| Formula | Space group | Method | Result |
|---|---|---|---|
| zinc-blende AlAs | F-43m, no. 216 | PBE | unit-cell volume (Z = 4) 188.4 Å³; volume per atom 23.54 Å³ |
| CuGe10SbTe12 | P-3m1, no. 164 | r2SCAN+D4 | unit-cell volume (24 atoms) 649.7 Å³ |
| MgLiN | P42/mmc | r²SCAN | unit-cell volume (Z = 2) 68.66 Å³ |
| Rb2MoO4 | Fd-3m | r2SCAN+rVV10 | unit-cell volume 1072 Å³; number of atoms in the cell 56 |
| AlNiPt2 | P4/mmm, no. 123 | r²SCAN | unit-cell volume (4 atoms) 54.16 Å³; volume per atom 13.54 Å³ |
| hcp Cu | P63/mmc | SCAN | unit-cell volume (2 atoms) 22.83 Å³ |
| Fr4SbAs5 | Cm, no. 8 | HSE06 | unit-cell volume 893.6 Å³; number of formula units Z 2; volume per atom 44.68 Å³ |
| CaGdO2 | R-3m | r²SCAN | unit-cell volume (hexagonal axes) 169.2 Å³; number of formula units Z 3 |
| Ga2InScO6 | Cm, no. 8 | PBE | unit-cell volume 249.3 Å³; number of atoms in the cell 20 |
| wurtzite SiC | - | PET-MAD-S 1.6 (machine-learned potential) | unit-cell volume (4 atoms) 41.49 Å³ |
| InAs | Cmc2_1, no. 36 | PBEsol | unit-cell volume 225.5 Å³; number of atoms in the cell 8 |
| CdZn2CuSc3Si2 | Amm2, no. 38 | PBEsol | unit-cell volume 298.6 Å³; number of formula units Z 2 |
| TaMoN | P4/nmm | PET-MAD-S 1.6 (machine-learned potential) | unit-cell volume (6 atoms) 74.29 Å³ |
| Al2MoTa3C2 | P3m1, no. 156 | PBEsol | unit-cell volume (8 atoms) 110.9 Å³ |
| Ga5BN4As2 | P3m1 | PBEsol | unit-cell volume 160.7 Å³; number of atoms in the cell 12 |
| ZrS | P6_3/mmc, no. 194 | PBE | unit-cell volume (4 atoms) 70.82 Å³ |
| ScFe | Pm-3m | PET-OMat-S (machine-learned potential) | unit-cell volume (Z = 1) 30.21 Å³ |
| orthorhombic LuFeO3 | Pnma | r2SCAN+D3 | unit-cell volume (Z = 4) 216.0 Å³ |
| Mn2Tl3Br3Cl4 | Immm, no. 71 | r2SCAN+U+rVV10 | unit-cell volume 684.5 Å³; number of atoms in the cell 24 |
| Sc2InO | R-3m | MACE-MPA-0 (machine-learned potential) | unit-cell volume (hexagonal axes) 204.9 Å³; number of atoms in the cell 12; volume per atom 17.07 Å³ |
| Hg4ZnSTe4 | Imm2, no. 44 | r2SCANh | unit-cell volume (20 atoms) 632.0 Å³ |
| BiY2O4I | P4/mmm, no. 123 | r²SCAN | unit-cell volume 151.4 Å³; number of formula units Z 1 |
| CaCoCO2 | P4/mmm | PBE | unit-cell volume (5 atoms) 55.63 Å³ |
| Zn3Cu2Rh | P4/mmm, no. 123 | MACE-MPA-0 (machine-learned potential) | unit-cell volume (Z = 1) 79.82 Å³ |